Computed values

* In2GaAlP4 [R3m]: DFT (r2SCAN) cell volume per atom 23.0 Å^3/atom
* Y6PdAl [I4/mmm]: DFT (r2SCAN) cell volume per atom 28.4 Å^3/atom